BaAg4Ge in Cmcm, #63 | DFT (r2SCAN) | average Ba Bader charge 1.33 e | average Ag Bader charge -0.23 e | average Ge Bader charge -0.41 e
Ba3SiO5 in P-43m, #215 | DFT (PBEsol) | heat of formation -2.9 eV atom⁻¹
stannite Ag2ZnSnTe4 | r2SCAN+rVV10 | average Ag Bader charge 0.12 e | average Zn Bader charge 0.59 e | average Sn Bader charge 0.82 e | average Te Bader charge -0.42 e
NaAgTe in Cmme, #67 | DFT (PBEsol) | B0 18 GPa
Sc3AsSe2 in Immm | DFT (r2SCAN) | atomic volume 20 Å³/atom
SiS2 in Pna2_1, #33 | rev-vdW-DF2 | lowest zone-centre optic mode frequency (negative when imaginary) 93.89 cm-1 | mean phonon thermal conductivity κph at a temperature of 300 K 6.457 W/mK | Tr(κL)/3 at room temperature with zero isotopic mass variance 6.524 W/mK
non-crystalline 49.7SnO2–32ZnO–14.8Al2O3–3.6Ga2O3 (mol%) | r2SCAN+rVV10 (remark: a learned potential made the glass) | specific heat capacity in the harmonic approximation at 100 K 0.183 J g⁻¹ K⁻¹ | specific heat capacity in the harmonic approximation at 150 K 0.277 J g⁻¹ K⁻¹ | specific heat capacity in the harmonic approximation at 200 K 0.353 J g⁻¹ K⁻¹ | specific heat capacity in the harmonic approximation at 250 K 0.412 J g⁻¹ K⁻¹ | specific heat capacity in the harmonic approximation at room temperature 0.456 J g⁻¹ K⁻¹ | specific heat capacity in the harmonic approximation at 400 K 0.513 J g⁻¹ K⁻¹
Ba3Ti2O7 in Fmm2 | DFT (r2SCAN) | atomic volume 14 Å³/atom
SnTe in Pnma, (100) surface | r2SCAN+rVV10 | VBM depth below vacuum 4.3 eV
Ti2OsO6 in P-42_1m, #113 | DFT (r2SCAN) | density 6.67 g/cm³ | energy above the convex hull of competing phases 26 meV atom⁻¹ | cohesive energy (E_coh) 6.38 eV atom⁻¹
La8SbP3Te4 in R-3m, #166 | r2SCAN+rVV10 | shear modulus μ 36.3 GPa | modulus of elasticity 92.0 GPa | Poisson's ratio 0.27 | density 6.05 g/cm³ | K 65.5 GPa | elastic anisotropy (universal index) 1.6
Ho6Mn23 in Fm-3m, #225 | DFT (r2SCAN) (remark: 4f levels left out) | calculated electronic band gap 0.0 eV
RbCrP2SeS6 in C2 | r2SCAN+rVV10 | Se 4p-band center vs. VBM (occupied states) -2.61 eV | S 3p orbital occupancy per atom 4.6 | S 3p-band center vs. VBM (occupied states) -2.43 eV
HgTl2PbCl4 in C2/m, -3% biaxial strain in the (100) plane, other dimensions held | AM05 | calculated electronic band gap 1.6 eV
Li4Sr3Ge2N6 in C2/m, neutral Ge vacancy, 45-atom cell, from the pure elements | PET-OMat-S (machine-learned potential) | energy of formation 6.7 eV
Sr2CdI6 in C2/m, on the lattice of Sr2MgI6 | hybrid DFT (HSE06) | calculated electronic band gap 3.3 eV
LaSb3O9 in Cmcm, interstitial H, in the growth that favours it most | r2SCAN with HSE06 band edges (remark: further charges may be stable) | energy of defect formation with the Fermi level at the gap centre -0.33 eV
HgSnF6 in R-3, #148, at the lattice parameters of HgPbF6 | HSE06+BSE | EB of the lowest-lying direct exciton 1.591 eV | refractive index at λ = 589 nm from the Bethe–Salpeter equation 1.621
MoRh2 in Pnma, #62 | DFT (r2SCAN) | atomic volume 14 Å³/atom
NaTbS2 in R-3m, #166 | DFT (r2SCAN) | heat of formation -2.1 eV atom⁻¹
NiAuF5 in C2/c | r2SCAN+U | antiferromagnetic transition temperature 13 K | molecular-field ordering temperature 20 K | Weiss temperature -20 K | magnon bandwidth W 5.1 meV | spin-wave velocity vsw (maximum) 2.9 km/s | slowest magnon speed 1.2 km/s
PtU2S4 in Fdd2 | DFT (r2SCAN) | atomic volume 21 Å³/atom
B20 NiSi(001) surface in P2_13, #198, 11.2 Å thick layer | DFT-LDA | electronic DOS in a window of about ±0.2 eV centered on the Fermi energy 0.342 states/eV per atom
I-4 ZnGa2Te4(100) on P4/nmm BaZrN2(001) | r2SCAN+rVV10 with HSE06 band edges | valence-band edge of ZnGa2Te4 above that of BaZrN2 0.29 eV | conduction-band edge of ZnGa2Te4 above that of BaZrN2 -0.15 eV